| Crystal | Space group | Method | Remark | Result |
|---|---|---|---|---|
| BaO4 | C2/c | DFT (LDA) | - | conventional cell volume 258.6 Å³; number of formula units Z 4 |
| Gd4Ir7Ga6 | Im-3m | PBE+U | - | conventional cell volume 608.9 Å³; number of atoms in the cell 34 |
| Zr2WSi2 | P4/mbm | HSE03 | - | conventional cell volume 169.0 Å³; number of formula units Z 2 |
| rocksalt strontium monoxide | - | PET-MAD-S 1.6 (machine-learned potential) | - | conventional cell volume 137.8 Å³; number of formula units Z 4 |
| Cd2Mg4Se3Te3 | P3m1 | PET-OMat-S (machine-learned potential) | - | conventional cell volume 376.7 Å³; number of atoms in the cell 12; volume per atom 31.39 Å³ |
| ZrNbCo4 | F-43m | PET-OMat-S (machine-learned potential) | - | conventional cell volume (24 atoms) 316.1 Å³ |
| AlTa5C6 | P-3m1 | DFT (r2SCAN) | - | conventional cell volume (Z = 1) 131.1 Å³; volume per atom 10.92 Å³ |
| MgHgSe2 | R3m | MACE-MPA-0 (machine-learned potential) | - | conventional cell volume (hexagonal axes) 348.5 Å³; number of formula units Z 3 |
| WNi2 | Cmcm | DFT (PBEsol) | - | conventional cell volume (Z = 4) 144.4 Å³ |
| LiCuIn2Te4 | I-42m | TM | - | conventional cell volume (Z = 2) 491.6 Å³ |
| BeZn3Se4 | P-43m | DFT (PBEsol) | - | conventional cell volume (8 atoms) 166.8 Å³ |
| Ag3In5 | Pmmm | PET-MAD-S 1.6 (machine-learned potential) | - | conventional cell volume (Z = 1) 173.0 Å³ |
| IrO2 | Pa-3 | r2SCAN+D3(BJ)-ATM | - | conventional cell volume (12 atoms) 115.8 Å³ |
| Nb2Te | C2/m | DFT (r2SCAN) | - | conventional cell volume (Z = 8) 502.4 Å³ |
| ZnTlGaO4 | R3m | WC | - | conventional cell volume (hexagonal axes, Z = 3) 260.4 Å³ |
| Cd2Hg2Se3S | C2 | vdW-DF3-opt2 | - | conventional cell volume 456.4 Å³; number of formula units Z 2 |
| HfFe4Pd | F-43m | WC | - | conventional cell volume 310.7 Å³; number of formula units Z 4; volume per atom 12.95 Å³ |
| Sc8BiSb5 | I-4 | DFT (r2SCAN) | - | conventional cell volume 669.5 Å³; number of atoms in the cell 28 |
| cubic barium metatitanate | - | MS2 | - | conventional cell volume (5 atoms) 63.69 Å³ |
| AuAg4Zn4 | I4/mmm | DFT (LDA) | doubtful: it relaxed to a cell whose proportions differ from the given one's by over 8% | conventional cell volume (18 atoms) 263.2 Å³; volume per atom 14.62 Å³ |
| ZrRuCoGe | F-43m | r2SCAN-L | - | conventional cell volume (16 atoms) 237.6 Å³ |
| ScTiOsO6 | P321 | r2SCAN+U | - | conventional cell volume (Z = 3) 300.8 Å³ |
| Y4AgBiS8 | R3m | r2SCAN+rVV10 | - | conventional cell volume (hexagonal axes) 1092 Å³; number of atoms in the cell 42; volume per atom 26.01 Å³ |
| Y2MgSe4 | Fd-3m | DFT (PBEsol) | - | conventional cell volume 1535 Å³; number of atoms in the cell 56; volume per atom 27.42 Å³ |